First-principles data

* Ag3SnP7 (P21/m), (100) surface, ending in Ag2Sn over 3 P: r2SCAN tensile surface stress averaged over directions 0.0 N/m
* Li2PaSn3Se6 (C2/m): r²SCAN+rVV10 energy above hull 65 meV/atom, cohesive energy 4.01 eV/atom, density 5.83 g/cm³, formation energy with spin-orbit coupling -0.945 eV/atom
* Sc<sub>3</sub>Li<sub>2</sub>Zn intermetallic (#123): MACE-MPA-0 (machine-learned potential) elastic constant C44 32.22 GPa, Poisson's ratio (Hill average) 0.258, longitudinal speed of sound in a polycrystal 4.888 km/s, transverse speed of sound in a polycrystal 2.792 km/s, elastic Debye temperature 339.0 K
* rubidium titanium telluride RbTiTe<sub>2</sub> (#166): r²SCAN+rVV10, for its lowest face surface energy 0.26 J/m², work function 3.45 eV
* barium rhodium molybdenum oxide Ba<sub>3</sub>Rh<sub>2</sub>MoO<sub>9</sub> (#194), at 600 K: r2SCAN lattice thermal conductivity 2.4 W/(m K), isotopically pure lattice thermal conductivity 2.4 W/(m K), lattice thermal conductivity in 100 nm grains 2.1 W/(m K), lattice thermal diffusivity 0.84 mm²/s, isochoric heat capacity 2.87 MJ/(m³ K), heat capacity weighted anharmonic linewidth percent of frequency 3.0
* Y<sub>8</sub>Sb<sub>3</sub>PTe<sub>4</sub> (#166), Sb-121 Mossbauer data: r²SCAN+rVV10 isomer shift against InSb (Sb) 1.69 mm/s, quadrupole coupling (Sb) 0.57 mm/s, field gradient Vzz (Sb) -1.30 ×10²¹ V/m², field gradient's asymmetry (Sb) 0.72
* SrClI (#156): LDA volume 33.2 Å³/atom
* YSbO<sub>4</sub> (#14): HSE06 calculated band gap 4.05 eV
* Fm-3m NiO (100) deposited on Fdd2 Sr<sub>3</sub>P<sub>4</sub> (110): r²SCAN+rVV10 work of separation 0.899 J/m², shortest distance across 2.42 Å, interface dipole 0.535 eV
* Y4AuS2 (Cmcm), neutral S vacancy, S-rich: r2SCAN formation energy 4.91 eV
* Sr2Rh3IrSn4 (P-4m2): r2SCAN plasma frequency 3.61 eV, rms Fermi velocity 4.86 ×10⁵ m/s, resistivity times mean free path 19.5 ×10⁻¹⁶ Ω m², lowest plasma frequency 2.20 eV, highest plasma frequency 4.14 eV, resistivity times mean free path along best axis 14.8 ×10⁻¹⁶ Ω m²
* SrPuO<sub>2</sub>I (#11): r²SCAN+rVV10 formation energy -2.90 eV/atom
* BaCdOTe (P63mc): r²SCAN+rVV10 shifted to the HSE06 gap refractive index at 589 nm (across c) 2.57, refractive index at 589 nm (along c) 2.35
* sodium bismuth titanium oxide NaBiTi<sub>2</sub>O<sub>6</sub> (#107): r2SCAN net magnetic moment 0.00 μB/atom
* barium lanthanum telluride Ba<sub>5</sub>La<sub>3</sub>Te<sub>8</sub> (#166): r²SCAN+rVV10 shear modulus 22.6 GPa, Young's modulus 57.4 GPa, Poisson ratio 0.27, density 5.68 g/cm³, hydrostatic bulk modulus 41.7 GPa, universal anisotropy index 2.5
* P63mc CdS(10-10) on Pnma Ca2Ge(001): r²SCAN+rVV10 work of separation 1.19 J/m², shortest distance across 2.57 Å, interface dipole 1.57 eV